Calculations on La2Ir3Al (R-3m) with DFT-PBE yield a net magnetic moment of 0.00 μB/formula unit.
With HISS, we obtain for D019 MoCo₃ (remark: other calculations of this phase find no net moment) a net magnetic moment of 7.32 μB/formula unit.